Formula & Space group & System & Method & Remark & Surface energy σ [J m⁻²] \\
\hline
V5Si3 & I4/mcm & (111) surface & DFT (PBEsol) & - & 2.74 \\
BeFeF$_4$ & Cmcm & (010) facet & r2SCAN+rVV10 & - & 0.63 \\
KSbTe$_2$ & C2/c & (100) facet & r2SCAN+rVV10 & perhaps lowered by a distortion & 0.26 \\
La2Ce2O7 & Fd-3m & (111) surface & r2SCAN+rVV10 & may be polar & 1.27 \\